First-principles data

| Compound | Symmetry | Case | Functional | Remark | Result |
|---|---|---|---|---|---|
| diindium pentatelluride(I) | - | negative charge carriers (e⁻) | HSE06 + SOC | - | Seebeck coefficient (1e+18 cm⁻³ doping, 900 K) -582 μV K⁻¹; Seebeck coefficient (1e+19 cm⁻³ doping, 900 K) -388 μV K⁻¹; Seebeck coefficient (1e+20 cm⁻³ doping, 900 K) -202 μV K⁻¹; Seebeck coefficient (1e+21 cm⁻³ doping, 900 K) -75 μV K⁻¹ |
| Mg3Ti2O7 | Cmc2_1 | hole transport | HSE06 + SOC | - | Seebeck coefficient (1e+18 cm⁻³ doping, 900 K) 786 μV K⁻¹; Seebeck coefficient (1e+19 cm⁻³ doping, 900 K) 587 μV K⁻¹; Seebeck coefficient (1e+20 cm⁻³ doping, 900 K) 390 μV K⁻¹; Seebeck coefficient (1e+21 cm⁻³ doping, 900 K) 201 μV K⁻¹ |
| cubic PZO | - | hole transport | r2SCAN + SOC | - | Seebeck coefficient (1e+18 cm⁻³ doping, 900 K) 860 μV K⁻¹; Seebeck coefficient (1e+19 cm⁻³ doping, 900 K) 662 μV K⁻¹; Seebeck coefficient (1e+20 cm⁻³ doping, 900 K) 463 μV K⁻¹; Seebeck coefficient (1e+21 cm⁻³ doping, 900 K) 265 μV K⁻¹ |
| ordered MgTe0.75Se0.25 | R3m | hole transport | r2SCAN + SOC | - | Seebeck coefficient (1e+18 cm⁻³ doping, 900 K) 637 μV K⁻¹; Seebeck coefficient (1e+19 cm⁻³ doping, 900 K) 440 μV K⁻¹; Seebeck coefficient (1e+20 cm⁻³ doping, 900 K) 255 μV K⁻¹; Seebeck coefficient (1e+21 cm⁻³ doping, 900 K) 127 μV K⁻¹ |
| ScNbNi2Sn2 | R3m | holes | r2SCAN + SOC | The undoped crystal's own electrons and holes change the coefficient by 10 μV/K or more up to 10¹⁹ per cm³ at 600 K and up to 10²⁰ at 900 K, and the second set's often at heavier doping and lower temperature too. Those values, of which some even have their sign reversed, hang on the gap, and on giving electrons and holes the same relaxation time. HSE06 gives these bands a gap of 0.60 eV | Seebeck coefficient (1e+18 cm⁻³ doping, 900 K) -132 μV K⁻¹; Seebeck coefficient (1e+19 cm⁻³ doping, 900 K) -56 μV K⁻¹; Seebeck coefficient (1e+20 cm⁻³ doping, 900 K) 287 μV K⁻¹; Seebeck coefficient (1e+21 cm⁻³ doping, 900 K) 178 μV K⁻¹ |
| InSbSe | Pm | negative charge carriers (e⁻) | r2SCAN + SOC | - | Seebeck coefficient (1e+18 cm⁻³ doping, 900 K) -563 μV K⁻¹; Seebeck coefficient (1e+19 cm⁻³ doping, 900 K) -377 μV K⁻¹; Seebeck coefficient (1e+20 cm⁻³ doping, 900 K) -212 μV K⁻¹; Seebeck coefficient (1e+21 cm⁻³ doping, 900 K) -104 μV K⁻¹ |
| SrCaMgP2 | Cmc2_1 | hole transport | HSE06 + SOC | - | Seebeck coefficient (1e+18 cm⁻³ doping, 900 K) 623 μV K⁻¹; Seebeck coefficient (1e+19 cm⁻³ doping, 900 K) 426 μV K⁻¹; Seebeck coefficient (1e+20 cm⁻³ doping, 900 K) 240 μV K⁻¹; Seebeck coefficient (1e+21 cm⁻³ doping, 900 K) 111 μV K⁻¹ |
| IrBr3 | C2/m | electrons | r2SCAN + SOC | - | Seebeck coefficient (1e+18 cm⁻³ doping, 900 K) -823 μV K⁻¹; Seebeck coefficient (1e+19 cm⁻³ doping, 900 K) -625 μV K⁻¹; Seebeck coefficient (1e+20 cm⁻³ doping, 900 K) -427 μV K⁻¹; Seebeck coefficient (1e+21 cm⁻³ doping, 900 K) -232 μV K⁻¹ |
| GeSiS4 | I-4 | holes | r2SCAN + SOC | - | Seebeck coefficient (1e+18 cm⁻³ doping, 900 K) 830 μV K⁻¹; Seebeck coefficient (1e+19 cm⁻³ doping, 900 K) 631 μV K⁻¹; Seebeck coefficient (1e+20 cm⁻³ doping, 900 K) 433 μV K⁻¹; Seebeck coefficient (1e+21 cm⁻³ doping, 900 K) 239 μV K⁻¹ |
| Y2HfO5 | Cmcm | negative charge carriers (e⁻) | r2SCAN + SOC | - | Seebeck coefficient (1e+18 cm⁻³ doping, 900 K) -556 μV K⁻¹; Seebeck coefficient (1e+19 cm⁻³ doping, 900 K) -360 μV K⁻¹; Seebeck coefficient (1e+20 cm⁻³ doping, 900 K) -174 μV K⁻¹ |
| CaAs2O6 | P-31m | negative charge carriers (e⁻) | r2SCAN + SOC | - | Seebeck coefficient (1e+18 cm⁻³ doping, 900 K) -547 μV K⁻¹; Seebeck coefficient (1e+19 cm⁻³ doping, 900 K) -350 μV K⁻¹; Seebeck coefficient (1e+20 cm⁻³ doping, 900 K) -167 μV K⁻¹ |
| Sr4(CN2)N2 | Pnma | negative charge carriers (e⁻) | r2SCAN + SOC | - | Seebeck coefficient (1e+18 cm⁻³ doping, 900 K) -540 μV K⁻¹; Seebeck coefficient (1e+19 cm⁻³ doping, 900 K) -344 μV K⁻¹; Seebeck coefficient (1e+20 cm⁻³ doping, 900 K) -160 μV K⁻¹; Seebeck coefficient (1e+21 cm⁻³ doping, 900 K) -48 μV K⁻¹ |
| ordered CuIn0.5Ga0.5Se2 | I-4 | hole transport | HSE06 + SOC | - | Seebeck coefficient (1e+18 cm⁻³ doping, 900 K) 682 μV K⁻¹; Seebeck coefficient (1e+19 cm⁻³ doping, 900 K) 502 μV K⁻¹; Seebeck coefficient (1e+20 cm⁻³ doping, 900 K) 310 μV K⁻¹; Seebeck coefficient (1e+21 cm⁻³ doping, 900 K) 145 μV K⁻¹ |
| CuBe2GaS4 | I-42m | electrons | r2SCAN + SOC | - | Seebeck coefficient (1e+18 cm⁻³ doping, 900 K) -663 μV K⁻¹; Seebeck coefficient (1e+19 cm⁻³ doping, 900 K) -466 μV K⁻¹; Seebeck coefficient (1e+20 cm⁻³ doping, 900 K) -281 μV K⁻¹; Seebeck coefficient (1e+21 cm⁻³ doping, 900 K) -134 μV K⁻¹ |
| Cd2B2O5 | P-1 | electrons | HSE06 + SOC | - | Seebeck coefficient (1e+18 cm⁻³ doping, 900 K) -533 μV K⁻¹; Seebeck coefficient (1e+19 cm⁻³ doping, 900 K) -336 μV K⁻¹; Seebeck coefficient (1e+20 cm⁻³ doping, 900 K) -155 μV K⁻¹ |
| RbLi(NH2)2 | Pnma | holes | HSE06 + SOC | - | Seebeck coefficient (1e+18 cm⁻³ doping, 900 K) 790 μV K⁻¹; Seebeck coefficient (1e+19 cm⁻³ doping, 900 K) 591 μV K⁻¹; Seebeck coefficient (1e+20 cm⁻³ doping, 900 K) 393 μV K⁻¹; Seebeck coefficient (1e+21 cm⁻³ doping, 900 K) 197 μV K⁻¹ |
| Ag6MgF8 | R-3 | holes | HSE06 + SOC | The holes are so heavy that they may hop rather than move in bands, which the calculation assumes | Seebeck coefficient (1e+18 cm⁻³ doping, 900 K) 919 μV K⁻¹; Seebeck coefficient (1e+19 cm⁻³ doping, 900 K) 720 μV K⁻¹; Seebeck coefficient (1e+20 cm⁻³ doping, 900 K) 522 μV K⁻¹; Seebeck coefficient (1e+21 cm⁻³ doping, 900 K) 323 μV K⁻¹ |
| CuTaS3 | Pnma | negative charge carriers (e⁻) | HSE06 + SOC | - | Seebeck coefficient (1e+18 cm⁻³ doping, 900 K) -590 μV K⁻¹; Seebeck coefficient (1e+19 cm⁻³ doping, 900 K) -532 μV K⁻¹; Seebeck coefficient (1e+20 cm⁻³ doping, 900 K) -336 μV K⁻¹; Seebeck coefficient (1e+21 cm⁻³ doping, 900 K) -143 μV K⁻¹ |
| γ-palladium chloride | - | negative charge carriers (e⁻) | HSE06 + SOC | - | Seebeck coefficient (1e+18 cm⁻³ doping, 900 K) -684 μV K⁻¹; Seebeck coefficient (1e+19 cm⁻³ doping, 900 K) -486 μV K⁻¹; Seebeck coefficient (1e+20 cm⁻³ doping, 900 K) -292 μV K⁻¹; Seebeck coefficient (1e+21 cm⁻³ doping, 900 K) -127 μV K⁻¹ |
| MgHfN2 | R-3m | negative charge carriers (e⁻) | HSE06 + SOC | - | Seebeck coefficient (1e+18 cm⁻³ doping, 900 K) -630 μV K⁻¹; Seebeck coefficient (1e+19 cm⁻³ doping, 900 K) -432 μV K⁻¹; Seebeck coefficient (1e+20 cm⁻³ doping, 900 K) -240 μV K⁻¹; Seebeck coefficient (1e+21 cm⁻³ doping, 900 K) -85 μV K⁻¹ |
| inverse spinel magnesium gallate | P4_122 | hole transport | r2SCAN + SOC | - | Seebeck coefficient (1e+18 cm⁻³ doping, 900 K) 867 μV K⁻¹; Seebeck coefficient (1e+19 cm⁻³ doping, 900 K) 668 μV K⁻¹; Seebeck coefficient (1e+20 cm⁻³ doping, 900 K) 470 μV K⁻¹; Seebeck coefficient (1e+21 cm⁻³ doping, 900 K) 276 μV K⁻¹ |
| Ca3La4O9 | R3 | holes | HSE06 + SOC | - | Seebeck coefficient (1e+18 cm⁻³ doping, 900 K) 802 μV K⁻¹; Seebeck coefficient (1e+19 cm⁻³ doping, 900 K) 604 μV K⁻¹; Seebeck coefficient (1e+20 cm⁻³ doping, 900 K) 406 μV K⁻¹; Seebeck coefficient (1e+21 cm⁻³ doping, 900 K) 208 μV K⁻¹ |
| ordered Mg0.75Zn0.25O | Pm-3m | negative charge carriers (e⁻) | r2SCAN + SOC | - | Seebeck coefficient (1e+18 cm⁻³ doping, 900 K) -484 μV K⁻¹; Seebeck coefficient (1e+19 cm⁻³ doping, 900 K) -289 μV K⁻¹; Seebeck coefficient (1e+20 cm⁻³ doping, 900 K) -118 μV K⁻¹ |
| Na3AgS2 | Ibam | holes | r2SCAN + SOC | - | Seebeck coefficient (1e+18 cm⁻³ doping, 900 K) 799 μV K⁻¹; Seebeck coefficient (1e+19 cm⁻³ doping, 900 K) 601 μV K⁻¹; Seebeck coefficient (1e+20 cm⁻³ doping, 900 K) 403 μV K⁻¹; Seebeck coefficient (1e+21 cm⁻³ doping, 900 K) 212 μV K⁻¹ |
| HgAl2S4 | I-4 | hole transport | HSE06 + SOC | - | Seebeck coefficient (1e+18 cm⁻³ doping, 900 K) 843 μV K⁻¹; Seebeck coefficient (1e+19 cm⁻³ doping, 900 K) 644 μV K⁻¹; Seebeck coefficient (1e+20 cm⁻³ doping, 900 K) 446 μV K⁻¹; Seebeck coefficient (1e+21 cm⁻³ doping, 900 K) 247 μV K⁻¹ |
| CaSiTeO6 | P312 | hole transport | HSE06 + SOC | The holes are so heavy that they may hop rather than move in bands, which the calculation assumes | Seebeck coefficient (1e+18 cm⁻³ doping, 900 K) 914 μV K⁻¹; Seebeck coefficient (1e+19 cm⁻³ doping, 900 K) 716 μV K⁻¹; Seebeck coefficient (1e+20 cm⁻³ doping, 900 K) 517 μV K⁻¹; Seebeck coefficient (1e+21 cm⁻³ doping, 900 K) 318 μV K⁻¹ |
| ordered Mg0.5Cd0.5SiAs2 | I-4 | negative charge carriers (e⁻) | HSE06 + SOC | - | Seebeck coefficient (1e+18 cm⁻³ doping, 900 K) -591 μV K⁻¹; Seebeck coefficient (1e+19 cm⁻³ doping, 900 K) -396 μV K⁻¹; Seebeck coefficient (1e+20 cm⁻³ doping, 900 K) -230 μV K⁻¹; Seebeck coefficient (1e+21 cm⁻³ doping, 900 K) -112 μV K⁻¹ |
| LaMoO5 | P2_1/c | hole transport | HSE06 + SOC | The holes are so heavy that they may hop rather than move in bands, which the calculation assumes | Seebeck coefficient (1e+18 cm⁻³ doping, 900 K) 782 μV K⁻¹; Seebeck coefficient (1e+19 cm⁻³ doping, 900 K) 584 μV K⁻¹; Seebeck coefficient (1e+20 cm⁻³ doping, 900 K) 384 μV K⁻¹; Seebeck coefficient (1e+21 cm⁻³ doping, 900 K) 176 μV K⁻¹ |
| HgCdTe2 | I-42d | electrons | r2SCAN + SOC | The undoped crystal's own electrons and holes change the coefficient by 10 μV/K or more up to 10¹⁸ per cm³ at 600 K and up to 10¹⁸ at 900 K, and the second set's often at heavier doping and lower temperature too. Those values hang on the gap, and on giving electrons and holes the same relaxation time. r2SCAN usually makes a gap too narrow. HSE06 gives these bands a gap of 0.48 eV | Seebeck coefficient (1e+18 cm⁻³ doping, 900 K) -98 μV K⁻¹; Seebeck coefficient (1e+19 cm⁻³ doping, 900 K) -106 μV K⁻¹ |
| monoclinic silicon pyrophosphate | P2_1/c | negative charge carriers (e⁻) | HSE06 + SOC | - | Seebeck coefficient (1e+18 cm⁻³ doping, 900 K) -548 μV K⁻¹; Seebeck coefficient (1e+19 cm⁻³ doping, 900 K) -351 μV K⁻¹; Seebeck coefficient (1e+20 cm⁻³ doping, 900 K) -165 μV K⁻¹ |
| scheelite-type strontium chromate | - | negative charge carriers (e⁻) | HSE06 + SOC | - | Seebeck coefficient (1e+18 cm⁻³ doping, 900 K) -814 μV K⁻¹; Seebeck coefficient (1e+19 cm⁻³ doping, 900 K) -615 μV K⁻¹; Seebeck coefficient (1e+20 cm⁻³ doping, 900 K) -418 μV K⁻¹; Seebeck coefficient (1e+21 cm⁻³ doping, 900 K) -227 μV K⁻¹ |
| Cs2Pd3S4 | Fmmm | hole transport | r2SCAN + SOC | The undoped crystal's own electrons and holes change the coefficient by 10 μV/K or more up to 10¹⁸ per cm³ at 900 K, and the second set's often at heavier doping and lower temperature too. Those values hang on the gap, and on giving electrons and holes the same relaxation time. r2SCAN usually makes a gap too narrow. HSE06 gives these bands a gap of 2.35 eV | Seebeck coefficient (1e+18 cm⁻³ doping, 900 K) 724 μV K⁻¹; Seebeck coefficient (1e+19 cm⁻³ doping, 900 K) 618 μV K⁻¹; Seebeck coefficient (1e+20 cm⁻³ doping, 900 K) 421 μV K⁻¹; Seebeck coefficient (1e+21 cm⁻³ doping, 900 K) 226 μV K⁻¹ |